Computed values

Ca4As2S (I-42d), at 600 K by r2SCAN → frequency below which heat is carried in 100 nm grains (50%) 66 cm-1, frequency below which heat is carried in 100 nm grains (90%) 183 cm-1
Ba3Ge2B6O16 (P-1), electrons by r2SCAN+SOC → highest power factor over relaxation time (300 K) 3.2 ×10¹⁰ W/(m K² s), highest power factor over relaxation time (600 K) 8.5 ×10¹⁰ W/(m K² s), highest power factor over relaxation time (900 K) 14 ×10¹⁰ W/(m K² s)
CdNa2Ge2Se6 (Cc), Ag_i defect by r2SCAN+rVV10 → volume that one added Ag atom takes up 10.9 Å³, change of the cell's net moment with one Ag atom added 0.00 μB
BiMn3B4O12 (C2) by r2SCAN+U → shear modulus 58.4 GPa, Young's modulus 155 GPa, Poisson ratio 0.33, density 4.93 g/cm³, hydrostatic bulk modulus 133 GPa, universal anisotropy index 1.1
8H-SiC by r2SCAN+rVV10 → shear modulus 203 GPa, Young's modulus 470 GPa; vs expt.: SiC (phase not stated): shear modulus 192 GPa (ceramic, armour-grade tile, density 3.154 g/cm3, ultrasonic), Young's modulus 480 GPa (fibre)
C9H8N2S5 (P-1) by HSE06 → calculated least direct gap 2.87 eV, calculated band gap with spin-orbit coupling 2.82 eV
CeLi8Se6 (R-3) by r2SCAN → hole mass (in the ab plane) 2.7 m_e, hole mass (along c) 2.3 m_e
SbSeS5 (P1) by r2SCAN and r2SCAN+rVV10 (remark: signs depend on the cell's orientation) → ions' part of the Pockels coefficient (r22) -3.49 pm/V, ions' part of the Pockels coefficient (r33) -4.42 pm/V, ions' part of the Pockels coefficient (r31) 2.97 pm/V, ions' part of the Pockels coefficient (r43) -3.49 pm/V, ions' part of the Pockels coefficient (r23) -2.14 pm/V, ions' part of the Pockels coefficient (r42) -1.80 pm/V
Fe3As (Pm-3m) by r2SCAN → net magnetic moment 2.16 μB/atom
TaSn2Sc3Ca3O14 (P321) by HSE06 → calculated smallest direct gap 4.704 eV, hole mass (harmonic mean over directions) 1.679 m_e
Cu3La8O16 (P1) by r2SCAN → energy above hull 45 meV/atom, cohesive energy 6.19 eV/atom, density 7.03 g/cm³
TiRbCsF6 (P312) by r2SCAN+SOC → valence spin splitting 0.00 meV, conduction spin splitting 0.00 meV
Os(0001) on orthorhombic perovskite-structured CaSnO3(001) by r2SCAN+rVV10 with HSE06 band edges → electron barrier 0.89 eV
Bi4Sr3BaCs4 (I-42m), -1.6% biaxial strain in the (001) plane by PBEsol → energy relative to the unstrained cell 1.707 meV/atom, mean in-plane stress, positive in tension -0.355 GPa
Sn2NbTi (Pm), no spin by r2SCAN → formation energy -0.24 eV/atom
Ti3HfSr4O12 (Cmmm), free carriers (electrons) by HSE06+SOC → highest power factor over relaxation time (300 K) 7.4 ×10¹⁰ W/(m K² s), highest power factor over relaxation time (600 K) 19 ×10¹⁰ W/(m K² s), highest power factor over relaxation time (900 K) 38 ×10¹⁰ W/(m K² s)